At the r2SCAN+rVV10 level, Bi4SnS7 (space group P21/m, no. 11) shows a unit cell volume of 609.8 Å³ and a number of formula units Z of 2. According to PBE, SnSiGe2 (space group R3m, no. 160) has a unit-cell volume (hexagonal axes) of 312.0 Å³ and a number of formula units Z of 3. At the LAK level, orthorhombic Ba2SiO4 (space group Pnma, no. 62) shows a cell volume V (28 atoms) of 458.6 Å³. According to PET-MAD-S 1.6 (machine-learned potential), MgZrPdAg (space group F-43m) has a conventional cell volume (Z = 4) of 289.0 Å³. According to rSCAN, wurtzite CdTe (space group P63mc) has a unit cell volume (Z = 2) of 141.6 Å³ and a volume per atom of 35.41 Å³. At the r2SCAN level, PtO (space group Pmmm, no. 47) shows a volume of the conventional unit cell (4 atoms) of 52.92 Å³. According to r2SCAN, Sc6GeSb2Te3 (space group C2/m, no. 12) has a volume of the conventional unit cell of 596.6 Å³, a number of atoms in the cell of 24 and a volume per atom of 24.86 Å³. According to PBEsol, AgCu3Bi3 (space group I4mm, no. 107) has a conventional cell volume of 281.9 Å³ and a number of formula units Z of 2. According to r2SCAN, Al4GeO8 (space group C2/m, no. 12) has a cell volume of 256.9 Å³, a number of atoms in the cell of 26 and a volume per atom of 9.881 Å³. According to r2SCAN, beta-K2SO4-type Rb2ZnBr4 has a cell volume (Z = 4) of 1002 Å³ and a volume per atom of 35.80 Å³. According to PBEsol, half-Heusler ScAuSn (space group F-43m) has a volume of the unit cell of 264.6 Å³, a number of atoms in the cell of 12 and a volume per atom of 22.05 Å³. At the r2SCAN level, Ba3Pb5O8 (space group I4mm) shows a unit-cell volume (32 atoms) of 645.3 Å³ and a volume per atom of 20.17 Å³. According to r2SCAN, CaAu12 (space group I4/mmm) has a cell volume (26 atoms) of 499.2 Å³ and a volume per atom of 19.20 Å³. According to r2SCAN+U, Cu2NiWO5 (space group P-1, no. 2) has a conventional cell volume of 239.6 Å³, a number of atoms in the cell of 18 and a volume per atom of 13.31 Å³. At the r2SCAN level, In7PAs6 (space group R3m, no. 160) shows a unit cell volume (hexagonal axes, 42 atoms) of 1180 Å³. At the r2SCAN level, Be2Ge2AsP3 (space group C2, no. 5) shows a cell volume V of 288.3 Å³ and a number of formula units Z of 2. At the PBEsol level, SrCl4 (space group P-1) shows a unit cell volume of 290.1 Å³, a number of atoms in the cell of 10 and a volume per atom of 29.01 Å³. According to r2SCAN+rVV10, C5H13N3O3 (space group P-1, no. 2) has a cell volume V of 412.8 Å³ and a number of atoms in the cell of 48. At the r2SCAN level, Ni5SnSi3P (space group Cmc21, no. 36) shows a unit cell volume of 518.8 Å³ and a number of formula units Z of 4. According to rVV10, NbWSeTe3 (space group P3m1) has a unit cell volume (Z = 1) of 156.5 Å³ and a volume per atom of 26.08 Å³. At the PET-MAD-S 1.6 (machine-learned potential) level, Ga5AlN2P4 (space group P3m1, no. 156) shows a cell volume V (12 atoms) of 205.6 Å³. According to HSE06, NbVRe2 (space group Fm-3m) has a volume of the unit cell (16 atoms) of 238.0 Å³. According to HISS+SOC, CsRbOsO4 (space group I-4, no. 82) has a cell volume V of 382.6 Å³ and a number of formula units Z of 2. At the PBEsol level, Ti2Co2Al (space group P4/mbm, no. 127) shows a unit-cell volume of 133.2 Å³ and a number of formula units Z of 2.